DFT results

When SrZrP2O8 (P-3m1) is calculated with r²SCAN, the valence-band hole effective mass within the ab plane is 9.7 m_e and the effective hole mass along the crystallographic c axis is 5.2 m_e.
We ran r2SCAN+rVV10 on LuPSe4 (P-1) and found that its average Bader volume per Lu atom is 14.8 Å3, its average Bader volume per P atom is 14.5 Å3 and its average Bader volume per Se atom is 32.0 Å3.
We ran r2SCAN with HSE06's shift on amorphous silicon calcium boron oxynitride (Ca/(Si+Ca+B) = 0.08, B/(Si+Ca+B) = 0.06, N/(N+O) = 0.79) (remark: a learned potential made the glass) and found that its computed optical band gap (Tauc) is 4.579 eV and its index of refraction at 633 nm is 1.938.
When Co2TiHfB6 (C2/m) (2:2 superlattice) is calculated with r²SCAN, the crystallographic density Dx is 7.863 g/cc, the ⟨dNN⟩ is 1.931 Å, the unit-cell parameter a is 17.60 Å, the unit-cell parameter b is 3.218 Å, the c lattice constant is 6.103 Å and the conventional unit-cell parameter β is 90.01 °.
When Fe2MnY2 (Pmmn) is calculated with r²SCAN, the Y 4d projected DOS at the Fermi level (states/eV per Y atom) is 0.51, the Mn 3d projected DOS at the Fermi level (states/eV per Mn atom) is 0.43 and the Fe 3d projected DOS at the Fermi level (states/eV per Fe atom) is 0.74.
We ran r²SCAN on Tm2O2CN2 (P-3m1) (T = 600 K) and found that its phonon thermal conductivity (κph) is 4.1 W m-1 K-1, its monoisotopic lattice thermal conductivity is 4.1 W m-1 K-1, its κL at 100 nm grain size is 3.4 W m-1 K-1, its thermal diffusivity due to phonons is 1.5 mm²/s, its constant-volume volumetric heat capacity ρc_v is 2.76 MJ/(m³ K) and its Cv-weighted anharmonic phonon linewidth as % of frequency is 6.2.
We ran r2SCAN+rVV10 on the (10-11) surface of YIn11N12 (P3m1) and found that its specific surface energy is 1.7 J/m^2.
When MgH2P2O6·4H2O (P-1) is calculated with r2SCAN+rVV10, the K/μ is 2.78, the longitudinal sound velocity is 5.44 km/s, the shear sound velocity is 2.68 km/s, the average sound velocity is 3.01 km/s, the Debye temperature is 430 K and the amorphous limit of the lattice thermal conductivity is 1.4 W m-1 K-1.